Simulation summary

Within HSE06 hybrid DFT, AgCdCl3 (C2/m, monoclinic) is found to have a computed E_g (direct) of 3.45 eV and a computed electronic band gap E_g with SOC included of 3.39 eV.

Within r2SCAN meta-GGA, Ca2O16Zr7 (R-3, rhombohedral) is found to have a computed E_g (direct) of 4.56 eV.